DFT results

Calculations on a TiNbMnRu(110) slab (space group F-43m, no. 216) (8.6 Å thick film) with HISS (remark: doubtful: a missing or small moment may come from starting with too little spin, or none) yield a N(E) within ~0.2 eV of E_F of 0.320 states/eV per atom.

Calculations on Ba2IrAu (space group R3m) with LDA yield a N(E) within ~0.2 eV of E_F of 0.722 states/eV per atom and a mean carrier speed at the Fermi energy of 2.295 10⁵ m/s.

Calculations on Ti3VRu2Si4 (space group Amm2, no. 38) with PBEsol yield a N(E) within ~0.2 eV of E_F of 0.772 states/eV per atom and a largest local magnetic moment (spin contribution) of 0.001 μB.

With HSE06, we obtain for Zn2InSb2 (space group P-3m1, no. 164) a N(E) within ~0.2 eV of E_F of 0.296 states/eV per atom.

With BEEF-vdW, we obtain for Ti2Ru2C3N (space group Cmmm) (on the lattice of Ti2Nb2C3N) a N(E) within ~0.2 eV of E_F of 0.686 states/eV per atom.

With optB88-vdW, we obtain for In3Al2P2Bi3 (space group R3m, no. 160) (same cell size and shape as In3Al2P2Sb3) a N(E) within ~0.2 eV of E_F of 0.129 states/eV per atom.

With HISS, we obtain for Pt2NiSi3 (space group R3m, no. 160) (-1% (11-20) biaxial strain) a N(E) within ~0.2 eV of E_F of 0.266 states/eV per atom, an energy difference ΔE with respect to the unstrained lattice of 2.058 meV per atom and a half-trace of the in-plane stress tensor (compression negative) of -2.018 GPa.

Calculations on an InSn(11-20) slab (space group P-6m2, no. 187) (9.7 Å thick film) with rVV10 (remark: doubtful) yield a N(E) within ~0.2 eV of E_F of 0.613 states/eV per atom.

With r²SCAN, we obtain for V6CN2 (space group P-31m, no. 162) (same cell size and shape as Ta6CN2) a N(E) within ~0.2 eV of E_F of 0.765 states/eV per atom.

Calculations on MoRu2Cu (space group P4/mmm) with HISS yield a N(E) within ~0.2 eV of E_F of 0.307 states/eV per atom and a mean carrier speed at the Fermi energy of 6.146 10⁵ m/s.

With HSE06, we obtain for Pt2CuIn (space group P4/mmm) a N(E) within ~0.2 eV of E_F of 0.197 states/eV per atom and a mean carrier speed at the Fermi energy of 8.568 10⁵ m/s.

With r²SCAN, we obtain for TiNb2Ga (space group P42/mmc, no. 131) (same cell size and shape as TiNb2Sn) a N(E) within ~0.2 eV of E_F of 1.364 states/eV per atom.

Calculations on Cu2ZnSnSe3Te (space group Cm, no. 8) (-2.4% (001) biaxial strain) with r2SCAN+SOC yield a N(E) within ~0.2 eV of E_F of 0.034 states/eV per atom.

Calculations on Hf2V3Rh (space group R-3m, no. 166) with HSE06 yield a N(E) within ~0.2 eV of E_F of 0.281 states/eV per atom, a G_Hill of 82.04 GPa, a Hill-averaged Young's modulus of 215.3 GPa, a C11 of 281.1 GPa, a C12 of 128.3 GPa and a C13 of 148.1 GPa.

Calculations on Ta2CrRu (space group Fm-3m, no. 225) (same cell size and shape as Ta2WRu) with LDA yield a N(E) within ~0.2 eV of E_F of 0.321 states/eV per atom, a mean carrier speed at the Fermi energy of 4.354 10⁵ m/s and a largest local magnetic moment (spin contribution) of 0.000 μB.

Calculations on the (110) surface of Hf2MnRh (space group P4/mmm) (11.2 Å film) with PBEsol yield a N(E) within ~0.2 eV of E_F of 0.688 states/eV per atom, a degree of spin polarisation around E_F of -47.41 % and a largest local magnetic moment (spin contribution) of 2.170 μB.

With r²SCAN, we obtain for VRe (space group Imma, no. 74) (same cell size and shape as VCr) a N(E) within ~0.2 eV of E_F of 0.453 states/eV per atom, a mean carrier speed at the Fermi energy of 6.910 10⁵ m/s, a G_Hill of 214.0 GPa, a Hill-averaged Young's modulus of 560.5 GPa, a polycrystalline Poisson's ratio ν (Hill average) of 0.310 and an aggregate compressional wave velocity V_P of 6.929 km/s.

Calculations on a slab model of the (001) surface of Co3PtNi2 (approx. thickness 10 Å, Ru instead of the outermost Co) with PBEsol (remark: doubtful) yield a N(E) within ~0.2 eV of E_F of 1.440 states/eV per atom.

Calculations on a 2D sheet of Mn2Ga2Se5 (2L, parallel, top-layer Se over bottom-layer Ga) with rVV10 yield a N(E) within ~0.2 eV of E_F of 0.284 states/eV per atom, a largest local magnetic moment (spin contribution) of 4.263 μB and an interlayer binding energy of the bilayer of 0.346 J/m².

With vdW-DF, we obtain for a Ta5W(100) slab (space group Cmmm, no. 65) (13.8 Å thick film) a N(E) within ~0.2 eV of E_F of 1.226 states/eV per atom.

Calculations on a PdNiCuIn2(11-20) slab (space group P3m1, no. 156) (4.3 Å thick film) with HSE06 (remark: doubtful) yield a N(E) within ~0.2 eV of E_F of 0.499 states/eV per atom.

With LDA, we obtain for Al (space group R-3m) (at 5 GPa) a N(E) within ~0.2 eV of E_F of 0.389 states/eV per atom and a mean carrier speed at the Fermi energy of 13.02 10⁵ m/s.

With LDA, we obtain for SnSe (space group Fmm2) (at 2 GPa) a N(E) within ~0.2 eV of E_F of 0.146 states/eV per atom and a mean carrier speed at the Fermi energy of 5.802 10⁵ m/s.

With HSE06, we obtain for Li2CaAg2Bi2 (space group R-3m, no. 166) a N(E) within ~0.2 eV of E_F of 0.121 states/eV per atom.